{"compound": "BaAgAl3", "space_group": "I4mm", "method": "HSEsol", "volume of the unit cell [Å³]": 228.5, "number of atoms in the cell": 10}
{"compound": "Al₂GaP₂Sb", "space_group": "I4̄m2, No. 119", "method": "PBEsol", "volume of the unit cell (Z = 2) [Å³]": 275.3}
{"compound": "Al₂InN₃", "space_group": "Cmc2₁, No. 36", "method": "PBEsol", "volume of the unit cell (Z = 4) [Å³]": 285.1}
{"compound": "FeW7Se16", "space_group": "P-6m2", "method": "r2SCAN", "volume of the unit cell (Z = 1) [Å³]": 522.2}